DFT results

MACE-MPA-0 (machine-learned potential) predicts that In3GaN3Sb (R3m) has a unit cell volume (hexagonal axes, 24 atoms) of 448.9 Å³.
PET-MAD-S 1.6 (machine-learned potential) gives KTaF6 (P42/mcm) a cell volume of 266.1 Å³ and a number of atoms in the cell of 16.
DFT (r2SCAN) predicts that AcFe4Al8 (I4/mmm) has a unit cell volume (Z = 2) of 408.5 Å³.
HSEsol predicts that Nb4AlC3 (P6_3/mmc, #194) has a unit cell volume (16 atoms) of 201.3 Å³.
PET-OMat-S+D3(BJ) (machine-learned potential) predicts that YScGaN3 (P3m1, #156) has a unit cell volume of 70.09 Å³ and a number of formula units Z of 1.
HISS gives Ti4SiCN2 (Pmm2, #25) a cell volume (Z = 1) of 101.6 Å³ and a volume per atom of 12.70 Å³.
DFT (r2SCAN) predicts that HfZrFe4 (F-43m, #216) has a unit-cell volume of 352.6 Å³ and a number of formula units Z of 4.
hybrid DFT (HSE06) gives Cu2Ga2GeSiS8 (C2) a unit cell volume of 562.5 Å³, a number of atoms in the cell of 28 and a volume per atom of 20.09 Å³.
SevenNet-l3i5 (machine-learned potential) predicts that MgZrNi2 (P4/mmm, #123) has a cell volume (Z = 1) of 63.74 Å³.
r2SCAN+rVV10 gives Ac2O2Se (P63/mmc) a volume of the unit cell of 230.0 Å³, a number of atoms in the cell of 10 and a volume per atom of 23.00 Å³.
r2SCAN+D4 predicts that Pt2Te3 (R-3m, #166) has a unit cell volume (hexagonal axes, Z = 6) of 723.6 Å³ and a volume per atom of 24.12 Å³.
DFT-PBEsol predicts that PdBiSe (P213) has a volume of the conventional unit cell of 265.2 Å³ and a number of atoms in the cell of 12.
optB88-vdW predicts that GeBi4Te7 (P-3m1) has a unit cell volume (Z = 1) of 411.6 Å³.
DFT (r2SCAN) gives Y4PtTe3 (Pm-3m, #221) a unit cell volume of 225.0 Å³ and a number of atoms in the cell of 8.
DFT (r2SCAN) gives BaNiCuGe (R3m) a cell volume (hexagonal axes, Z = 3) of 256.7 Å³.
DFT-PBE predicts that CsAu3Se2 (P-3m1, #164) has a cell volume (Z = 1) of 206.2 Å³.
DFT-PBEsol predicts that ZrScAg8 (P4/m, #83) has a cell volume of 172.6 Å³ and a number of formula units Z of 1.
r2SCAN+D4 gives CaThI6 (C2/m) a unit cell volume of 723.0 Å³ and a number of formula units Z of 2.
DFT-PBE predicts that Ga3ScO6 (R32, #155) has a cell volume V (hexagonal axes) of 632.2 Å³ and a number of formula units Z of 6.
rev-vdW-DF2 gives Li2PdSb (F-43m) a volume of the unit cell (Z = 4) of 262.7 Å³.
PET-OMAD-S+D3(BJ) (machine-learned potential) predicts that NaLiAl2Se4 (I-4, #82) (remark: doubtful: it relaxed to a cell whose proportions differ from the given one's by over 8%) has a unit cell volume (16 atoms) of 371.7 Å³.
PET-OMAD-S (machine-learned potential) gives SnSi2O6 (C2, #5) a conventional cell volume (18 atoms) of 255.1 Å³.
r2SCAN+rVV10 predicts that MgCuAl (Pnma, #62) has a unit cell volume (Z = 4) of 191.5 Å³.
DFT (r2SCAN) gives CaPtZn2Ge (I4mm, #107) a conventional cell volume (10 atoms) of 187.2 Å³.
r2SCAN+rVV10 predicts that defect chalcopyrite CdIn2Te4 has a cell volume (Z = 2) of 493.8 Å³.
r2SCAN+rVV10 predicts that InOF (Pmmn) has a unit-cell volume (Z = 2) of 76.44 Å³ and a volume per atom of 12.74 Å³.
r2SCAN+rVV10 gives MgHfO3 (R3c, #161) a volume of the conventional unit cell (hexagonal axes, Z = 6) of 338.1 Å³ and a volume per atom of 11.27 Å³.
PBE+D3 predicts that LiAsO3 (R3m) has a volume of the conventional unit cell (hexagonal axes) of 205.8 Å³ and a number of formula units Z of 3.
vdW-DF2 gives Be4B (P4/nmm) a unit cell volume of 78.10 Å³, a number of atoms in the cell of 10 and a volume per atom of 7.810 Å³.
PET-OMAD-S (machine-learned potential) gives TaWSi4 (P4/mmm) a unit cell volume of 83.22 Å³ and a number of formula units Z of 1.
PET-OMat-S (machine-learned potential) predicts that IrCo4Ni2 (Cm) has a unit cell volume of 160.4 Å³ and a number of atoms in the cell of 14.
DFT (r2SCAN) predicts that KLiBr2 (Cmcm, #63) has a cell volume V of 470.0 Å³ and a number of formula units Z of 4.